DFT results

hexagonal Ba₃Te₂O₉ (space group P6₃/mmc); DFT-r2SCAN; constant-volume heat capacity (Cv, 50 K) 71 J/(mol K); constant-volume heat capacity (Cv, 100 K) 141 J/(mol K); constant-volume heat capacity (Cv, 200 K) 228 J/(mol K); constant-volume heat capacity (Cv, 298 K) 276 J/(mol K); constant-volume heat capacity (Cv, 600 K) 326 J/(mol K); constant-volume heat capacity (Cv, 1000 K) 340 J/(mol K)